First-principles data

formula; symmetry; case; method; remark; result
tetragonal ordered MgSe0.5S0.5; I-42d, No. 122; electron transport; r²SCAN with spin–orbit coupling; -; "Seebeck coefficient at 300 K (doping 1e+18 per cm³) -313 μV/K; Seebeck coefficient at 300 K (doping 1e+19 per cm³) -136 μV/K; Seebeck coefficient at 300 K (doping 1e+20 per cm³) -39 μV/K"
orthorhombic RhRu3Ti4; Pmmm, No. 47; -; r²SCAN; -; "interband ε2 (0.5 eV) 45; interband ε2 (0.75 eV) 36; interband ε2 (1 eV) 26; interband ε2 (1.25 eV) 24; interband ε2 (1.5 eV) 24; interband ε2 (2 eV) 29"
IrAsS; Pca21; -; r²SCAN; -; formation energy -0.7 eV per atom
tetragonal Al2Co3; P4/mmm, No. 123; +1% biaxial strain parallel to (001); LDA; -; magnetic moment 0.4 μB per atom
MnP-type AsMo; -; -; r²SCAN; -; "superconducting gap 0.19 meV; gap spread 58 %; London penetration depth 79 nm; coherence length 240 nm; Sommerfeld coefficient with phonon enhancement 3.7 mJ/(K² mol of formula units); states of both spins at Fermi level 0.53 per eV per atom"
cubic Ga7Ni16Sc6; Fm-3m, No. 225; -; r²SCAN; -; states at the Fermi level 0.77 per eV per atom
monoclinic Ag2CdGeSe2Te2; C2, No. 5; +1% axial strain in the [010] direction; r²SCAN; -; volume 29 Å³ per atom
monoclinic Ca2CeP4Zr; P2/m, No. 10; -; r²SCAN; -; "hole mass (along b) 0.45 m_e; hole mass (along a) 0.66 m_e; hole mass (normal to the ab plane) 1.0 m_e"
monoclinic GeS4Tl4; Cc, No. 9; -; r²SCAN with spin–orbit coupling; -; undoped conductivity over relaxation time (900 K) 0.00018 ×10¹⁸ per Ω m s
trigonal Co3Cu4Ta3; P3m1, No. 156; -; PBEsol+DMFT; -; "largest lasting moment of a d shell in the paramagnet 1.304 μB; largest instantaneous moment of a d shell 1.748 μB; mass enhancement of the quasiparticles 2.405"
monoclinic CdKLaO3; P2_1/m, No. 11; -; r²SCAN; -; volume 16 Å³ per atom
tetragonal CoFe3NiPd; P4mm, No. 99; -; PBEsol; -; volume 12 Å³ per atom
monoclinic S6SnTaZr; Cm, No. 8; +1% biaxial strain parallel to (001); rev-vdW-DF2; -; volume 22 Å³ per atom
trigonal BeO8Re2; P-3m1, No. 164; -; r²SCAN+rVV10; -; "field gradient Vzz (Be) -0.005 ×10²¹ V/m²; field gradient's asymmetry (Be) 0.00; quadrupole coupling size (Be) 0.0066 MHz; highest NQR line (Be) 0.0033 MHz; field gradient Vzz (Re) -1.07 ×10²¹ V/m²; field gradient's asymmetry (Re) 0.00"
triclinic Bi2O21S6; P-1, No. 2; O vacancy (V_O), 2i site at (0.23, 0.7, 0.03); DD-RSH-CAM; further charges may be stable; "transition level above valence band (0/-1) 5.68 eV; transition level below conduction band (0/-1) 2.72 eV"
Mg (0001) bonded to WC-terminated W2C (110) (ζ-Fe2N type); -; -; r²SCAN+rVV10; -; "work of separation 2.80 J/m²; work of adhesion (at most twice the metal's surface energy) 1.33 J/m²; contact angle 0 degrees; spacing 1.63 Å"